With EAM (force field), we obtain for L12 Ni₃Pd a volume of the unit cell of 48.07 Å³ and a number of formula units Z of 1.

Calculations on tetragonal La₄PS₃ (I4/mmm, #139) with r2SCAN+D3(BJ)-ATM yield a volume of the conventional unit cell (Z = 2) of 413.0 Å³.